tetragonal TiZr₂ScO (P4/mmm) by r2SCAN -> computed band gap 0.00 eV
monoclinic C₁₈H₂₀O₈P₂Pb (C2) by r2SCAN+rVV10 -> mean atomic volume 9.7 Å³/atom
orthorhombic GaInN₂ (Pmc2₁) by PET-OMAD-S (machine-learned potential) -> shear modulus (VRH average) 71.79 GPa, VRH Young's modulus 186.2 GPa, Poisson's ratio (Hill) 0.297, hardness (Vickers, empirical estimate) 10.84 GPa, polycrystalline longitudinal sound velocity 6.123 km/s, S-wave velocity of the polycrystalline material 3.293 km/s
Nb2S3 (P21/m), (10-1) surface, ending in S over S and S by r2SCAN -> S surface-atom displacement along the outward normal, referenced to the slab center -0.07 Å
Al₀.₃₇₅In₀.₆₂₅P/In₀.₄₃₇₅Al₀.₄₃₇₅Ga₀.₁₂₅As₀.₅P₀.₅ heterojunction, (110) orientation, at the in-plane lattice constant of InP by HSE06 with spin–orbit coupling -> CBM of In0.4375Al0.4375Ga0.125As0.5P0.5 relative to Al0.375In0.625P -0.0846 eV, VBM of Al0.375In0.625P relative to In0.4375Al0.4375Ga0.125As0.5P0.5 -0.193 eV, computed energy gap of Al0.375In0.625P 1.77 eV, computed energy gap of In₀.₄₃₇₅Al₀.₄₃₇₅Ga₀.₁₂₅As₀.₅P₀.₅ 1.49 eV
Cu2HgSiSe2S2 (C2) by r2SCAN with spin–orbit coupling (remark: The undoped crystal's own electrons and holes change the coefficient by 10 μV/K or more up to 10¹⁸ per cm³ at 600 K and up to 10¹⁹ at 900 K, and the second set's often at heavier doping and lower temperature too. Those values, of which some even have their sign reversed, hang on the gap, and on giving electrons and holes the same relaxation time. r2SCAN usually makes a gap too narrow. HSE06 gives these bands a gap of 1.19 eV) -> intrinsic thermopower at 300 K -490 μV/K, intrinsic thermopower at 600 K -246 μV/K, intrinsic thermopower at 900 K -176 μV/K
monoclinic Ti₅ZrC₆ (C2/m) by r2SCAN -> density 5.23 g cm⁻³, decomposition energy (negative if stable) 45 meV atom⁻¹, energy of cohesion 7.17 eV per atom, Fermi-level density of states 0.13 per eV per atom
monoclinic BaTeO₃ (barium tellurite) (P2₁/c) by r2SCAN -> E_hull 7 meV atom⁻¹, energy of cohesion 4.66 eV per atom, density 5.29 g cm⁻³, spin-orbit-corrected formation energy per atom -2.080 eV per atom
rhombohedral K₂CaC₂O₆ (R3̄m) by revTPSS -> elastic stiffness coefficient c33 43.3 GPa, elastic stiffness coefficient c44 13.8 GPa, elastic stiffness coefficient c66 40.0 GPa
TaRuP (Pnma) by r2SCAN -> rms displacement of P along the a axis at 298 K 0.060 Å, rms vibrational amplitude of P in the b direction at 298 K 0.057 Å, √⟨u_c²⟩ of P at 298 K 0.059 Å
trigonal Cs₂PuP₂O₈ (P3̄m1) by r2SCAN -> Pu-projected spin moment magnitude from a calculation with spin-orbit coupling 3.40 μB
PtSn₂(111) (Fm3̄m) on top of Ca₂AsI(0001) (R3̄m) by r2SCAN+rVV10 -> d_min (film–substrate) 3.68 Å, interface dipole Δ 0.146 eV